First-principles data

With r2SCAN+rVV10, we obtain for CuCdGaS3 (C222_1, No. 20) a total spin moment of 0.00 μB per formula unit.
Calculations on Li2BaMg2Te4 (C2/m) with HSEsol yield a total spin moment of 0.00 μB per formula unit.
With r²SCAN, we obtain for Lu3CuO5 (P-3c1, No. 165) a total spin moment of 0.00 μB per formula unit.
With r2SCAN+rVV10, we obtain for InGa3SeS3 (R3m, No. 160) a total spin moment of 0.00 μB per formula unit.
With optB86b-vdW, we obtain for PF3 (phosphorus trifluoride) (P2_13, No. 198) a total spin moment of 0.00 μB per formula unit.
With GGA-PBEsol, we obtain for FePd2Se2 (Ibam, No. 72) a total spin moment of 0.18 μB per formula unit.
With r2SCAN+U+rVV10, we obtain for AgFeCl5 (C2/c, No. 15) a total spin moment of 0.00 μB per formula unit.
Calculations on Sr2RuNbO6 (P4/mmm, No. 123) with PW91 yield a total spin moment of 1.20 μB per formula unit.
Calculations on NaCuIn2Te4 (I-4, No. 82) with r2SCAN+rVV10 yield a total spin moment of 0.00 μB per formula unit.
With r²SCAN, we obtain for TiVNiBe (F-43m) a total spin moment of 3.0 μB per formula unit.
With r²SCAN, we obtain for LaCrS3 (Pnma) a total spin moment of 0.00 μB per formula unit.
Calculations on Gd3O (P6_322, No. 182) with r²SCAN (remark: another spin order may be lower) yield a total spin moment of 24.03 μB per formula unit.